rhombohedral Y₂CTe in R3m by r2SCAN meta-GGA -> formation energy relative to the convex hull 53 meV atom⁻¹, atomization energy per atom 5.57 eV/atom, Fermi-level density of states 0.04 per eV per atom, band value of the electronic specific heat coefficient 0.36 mJ/(mol K²), volumetric mass density 5.87 g cm⁻³, ΔEf with SOC -1.035 eV/atom
rhombohedral RuZr in R3̄m by PBEsol+DMFT -> Sommerfeld coefficient 1.318 mJ/(mol K²)